r2SCANh run on tetrarooseveltite (bismuth arsenate) finished: calculated band gap = 4.37 eV
HSE06 run on MgO6PtSb (P-31c, #163) finished: calculated band gap = 0.00 eV
r2SCAN+rVV10 run on CuGe3Y2 (P6/mmm, #191) finished: calculated band gap = 0.00 eV
HSE06 run on GdKO6RaW (F-43m, #216) finished: calculated band gap = 3.85 eV
HSE06 run on C6H11NO3 (P21) finished: calculated band gap = 6.95 eV
HSE06 run on Mo(S0.1165Te0.8835)2 (P6_3/mmc, #194), randomly mixed alloy finished: calculated band gap = 1.26 eV
r2SCAN run on Pd6RhV2 (C2/m, #12) finished: calculated band gap = 0.00 eV
r2SCAN run on NaInRuH6 (P312) finished: calculated band gap = 2.34 eV
HSE06 run on AlBa2O6Ru (R-3m, #166) finished: calculated band gap = 2.60 eV
r2SCAN+D3(BJ) run on C2H12N12O4 (C2/c, #15), under 3 GPa pressure finished: calculated band gap = 2.20 eV
PBEsol run on Al2MoO8Sb (Cmmm, #65), at the lattice parameters of MoIn2SbO8 finished: calculated band gap = 0.00 eV
HSE06 run on GeTe4Tl2Zn (I-42m, #121) finished: calculated band gap = 0.70 eV
HSE06 run on NaZnZr2F11 (C2/m) finished: calculated band gap = 8.22 eV
HSE06 run on SrSn3I8 (R-3m) finished: calculated band gap = 2.65 eV
HSE06 run on Co3TiO8 (P63mc) finished: calculated band gap = 2.57 eV
HSE06 run on HoHP4O12 (P21/c) (remark: 4f levels left out) finished: calculated band gap = 7.72 eV
HSE06 run on 12R-PbI2 (R-3m) finished: calculated band gap = 2.94 eV [experiment: PbI2 (P-3m1): band gap = 2.32 eV (298 K, direct)]
HSE06 run on Au3PS4 (I-42m, #121) finished: calculated band gap = 0.75 eV
HSE06 run on NbO3Sr (R-3c, #167) finished: calculated band gap = 0.00 eV
r2SCAN+rVV10 run on BaCs2Np2S7 (I4/mmm, #139) finished: calculated band gap = 0.61 eV
HSEsol run on ordered SrS0.8Se0.2 (C2/m, #12), (100) surface, 6.1 Å thick finished: calculated band gap = 1.34 eV
HSE06 run on orthorhombic perovskite zinc metagermanate finished: calculated band gap = 3.97 eV
HSE06 run on RbSr(CO3)F (P-6m2) finished: calculated band gap = 5.96 eV
HISS run on ordered Mg0.4Cd0.6S (Imm2, #44) finished: calculated band gap = 3.21 eV